Simulation summary

r2SCAN+rVV10 run on C₁₂H₁₂CuN₂O₈ (space group No. 2) finished: electron DOS effective mass = 17 m₀, effective density of states for electrons at room temperature = 1.7e+21 per cm³, separation between the lowest conduction band and the next one of the same spin = 0.68 eV, ΔE from CBM to opposite-spin CBM = 0.67 eV, effective hole mass for density of states calculations = 14 m₀, NV (300 K) = 1.4e+21 per cm³
DFT (r2SCAN) run on Al₆La₄O₁₅ (space group No. 15) finished: electron DOS effective mass = 0.60 m₀, effective density of states for electrons at room temperature = 1.2e+19 per cm³, energy separation to the next conduction band = 0.05 eV, mh* = 13 m₀, effective hole mass for density of states calculations = 14 m₀, NV (300 K) = 1.4e+21 per cm³
r2SCAN+U run on NiCu₂Rb₂F₆ (space group No. 12) finished: electron DOS effective mass = 0.75 m₀, effective density of states for electrons at room temperature = 1.6e+19 per cm³, separation between the lowest conduction band and the next one of the same spin = 0.81 eV, mh* = 5.7 m₀, effective hole mass for density of states calculations = 9.3 m₀, NV (300 K) = 7.2e+20 per cm³
r2SCAN+rVV10 run on Hg₃Rb₂Cl₈ (space group No. 12) finished: electron DOS effective mass = 0.66 m₀, effective density of states for electrons at room temperature = 1.4e+19 per cm³, energy separation to the next conduction band = 0.70 eV, mh* = 3.5 m₀, effective hole mass for density of states calculations = 7.2 m₀, NV (300 K) = 4.9e+20 per cm³
r2SCAN+U run on RuFeSr₂O₆ (space group No. 225) finished: electron DOS effective mass = 4.8 m₀, effective density of states for electrons at room temperature = 2.7e+20 per cm³, separation between the lowest conduction band and the next one of the same spin = 0.07 eV, mh* = 2.3 m₀, effective hole mass for density of states calculations = 6.8 m₀, NV (300 K) = 4.5e+20 per cm³
r2SCAN+rVV10 run on Rb2PtTe2 (space group Immm) finished: electron DOS effective mass = 1.9 m₀, effective density of states for electrons at room temperature = 6.6e+19 per cm³, energy separation to the next conduction band = 1.98 eV, mh* = 1.3 m₀, effective hole mass for density of states calculations = 4.9 m₀, NV (300 K) = 2.7e+20 per cm³
DFT (r2SCAN) run on AlSO₄F (space group No. 15) finished: electron DOS effective mass = 0.53 m₀, effective density of states for electrons at room temperature = 9.8e+18 per cm³, energy separation to the next conduction band = 1.68 eV, mh* = 3.7 m₀, effective hole mass for density of states calculations = 3.9 m₀, NV (300 K) = 1.9e+20 per cm³
r2SCAN+rVV10 run on LiCsAs (space group No. 12) finished: electron DOS effective mass = 0.59 m₀, effective density of states for electrons at room temperature = 1.1e+19 per cm³, energy separation to the next conduction band = 0.59 eV, mh* = 1.0 m₀, effective hole mass for density of states calculations = 4.0 m₀, NV (300 K) = 2e+20 per cm³